DFT results

formula  space group  system  theory  remark  result
P-3m1 Ta2C(0001) on P42/nmc HgI2(001)  -  -  r2SCAN+rVV10  this method failed a lab check: work of separation  ideal work of separation (W_sep) 2.10 J m⁻²
Cs2BaCd2Te4  C2/m  (010) surface, 7.1 Å film  HSE  -  theoretical energy band gap 1.04 eV